Computed values

monoclinic CsTl(NO₃)₂ [#15]
functional: r²SCAN
mean Bader charge (Cs): 0.92 e
mean Bader charge (Tl): 0.87 e
mean Bader charge (N): 0.88 e
mean Bader charge (O): -0.59 e